DFT-HSE06 gives Y2ZnS4 (Fd-3m) a magnetic moment of 0.00 μB/atom. DFT-r2SCAN gives Ni3Lu4 (I-43d) a magnetic moment of 0.00 μB/atom. DFT-r2SCAN gives ScNiGa5 (P4/mmm) a magnetic moment of 0.00 μB/atom. DFT-r2SCAN gives Rh2ScTe4 (C2/m) a magnetic moment of 0.00 μB/atom. DFT-r2SCAN gives NaSr2N (P-3m1) a magnetic moment of 0.00 μB/atom. r²SCAN+rVV10 gives YLuO3 (R3c) a magnetic moment of 0.00 μB/atom. DFT-HSE06 gives half-Heusler LiMgBi (F-43m) a magnetic moment of 0.00 μB/atom. DFT-PBE gives NaCrAs (P4/nmm) a magnetic moment of 0.00 μB/atom. DFT-r2SCAN gives Zn4SbPI2 (I-4) a magnetic moment of 0.00 μB/atom. DFT-r2SCAN predicts that FeSeS (Pmn21) has a magnetic moment of 0.00 μB/atom. HSE06+D3 predicts that HfSeS2 (P21/m) has a magnetic moment of 0.00 μB/atom. DFT-PBE predicts that MnNiSb2O6 (R3) has a magnetic moment of 0.10 μB/atom. DFT-r2SCAN gives NbSeS (Pm) a magnetic moment of 0.00 μB/atom. r²SCAN+rVV10 predicts that monoclinic potassium hexachlorotellurate(IV) has a magnetic moment of 0.00 μB/atom. DFT-PBEsol predicts that TaDyPb2O6 (R3) (remark: 4f moments left out) has a magnetic moment of 0.00 μB/atom. r²SCAN+rVV10 predicts that ZrPdBi (F-43m) has a magnetic moment of 0.00 μB/atom. DFT-r2SCAN predicts that PbPt2Sr5 (I4/mcm) has a magnetic moment of 0.00 μB/atom. r²SCAN+U gives NaCr2F6 (P21) a magnetic moment of 0.00 μB/atom. BEEF-vdW gives CsLa2Te3 (P-3m1) a magnetic moment of 0.00 μB/atom. DFT-r2SCAN predicts that TbB2C2 (P4/mbm) (remark: 4f moments left out) has a magnetic moment of 0.00 μB/atom. DFT-r2SCAN predicts that Li2SiN2 (Pna21) has a magnetic moment of 0.00 μB/atom. r²SCAN+D3 predicts that strontium selenogallate (I-4) has a magnetic moment of 0.00 μB/atom. DFT-r2SCAN predicts that ThN2 (C2/c) has a magnetic moment of 0.00 μB/atom. DFT-r2SCAN predicts that CaBeAl3 (I4mm) has a magnetic moment of 0.00 μB/atom. DFT-HSE06 gives okayamalite (Ca2SiB2O7) a magnetic moment of 0.00 μB/atom. DFT-r2SCAN gives Ca3Ir (P42/mnm) a magnetic moment of 0.00 μB/atom. DFT-PBE predicts that Fe4MgGe2 (P42/mnm) has a magnetic moment of 0.00 μB/atom. DFT-PBE gives Ir6BaB2 (P4/mmm) a magnetic moment of 0.00 μB/atom. r²SCAN+rVV10 gives HgCs2Se2 (Pbam) a magnetic moment of 0.00 μB/atom. DFT-r2SCAN predicts that PbCs (P42/n) has a magnetic moment of 0.00 μB/atom. DFT-r2SCAN gives YScSi2H2 (Amm2) a magnetic moment of 0.00 μB/atom. r²SCAN+rVV10 gives RbZn4P3 (P4/mmm) a magnetic moment of 0.00 μB/atom.